When trigonal ordered Ba0.5Sr0.5AgZn (P-3m1) is calculated with WC (remark: doubtful), the mean density of states in a window of roughly ±0.2 eV centred on EF is 0.612 states/eV per atom.

When orthorhombic Sc3Cu4Ga4 (Immm) is calculated with r2SCAN, the Re εr at 633 nm wavelength is -2.8 and the imaginary part of the dielectric constant at a wavelength of 633 nm is 17.